DFT results

We ran HSE06 on melt-quenched amorphous Si$_{0.49}$Al$_{0.39}$Sr$_{0.12}$O$_{1.47}$N$_{0.15}$ (remark: a learned potential made the glass) and found that its calculated bandgap energy with band tails included is 4.698 eV. When melt-quenched amorphous Si$_{0.36}$Mg$_{0.34}$Y$_{0.22}$Ti$_{0.08}$O$_{0.93}$N$_{0.42}$ is calculated with r2SCAN (remark: a learned potential made the glass), the calculated bandgap energy with band tails included is 2.408 eV. We ran HSE06 on melt-quenched amorphous Si$_{0.48}$Y$_{0.44}$Ta$_{0.08}$O$_{1.11}$N$_{0.47}$ (remark: a learned potential made the glass) and found that its calculated bandgap energy with band tails included is 4.212 eV. We ran HSE06 on melt-quenched amorphous Al$_2$O$_3$-Sc$_2$O$_3$-La$_2$O$_3$ (22 mol% Sc$_2$O$_3$ and 13 mol% La$_2$O$_3$, balance Al$_2$O$_3$) (remark: a learned potential made the glass) and found that its calculated bandgap energy with band tails included is 5.359 eV. We ran HSE06 on melt-quenched amorphous Si$_{0.56}$La$_{0.29}$Mg$_{0.15}$O$_{0.96}$N$_{0.5}$ (remark: a learned potential made the glass) and found that its calculated bandgap energy with band tails included is 4.159 eV. When melt-quenched amorphous SiO$_2$-Al$_2$O$_3$-TiO$_2$-MgO (molar ratio 72.9:10.5:9.9:6.6) is calculated with HSE06 (remark: a learned potential made the glass), the calculated bandgap energy with band tails included is 4.600 eV. When melt-quenched amorphous MgO-doped SiO$_2$ (7 mol% MgO) is calculated with HSE06 (remark: a learned potential made the glass), the calculated bandgap energy with band tails included is 6.028 eV. We ran HSE06 on melt-quenched amorphous Si$_{0.51}$Al$_{0.49}$O$_{1.55}$N$_{0.13}$ (remark: a learned potential made the glass) and found that its calculated bandgap energy with band tails included is 4.850 eV.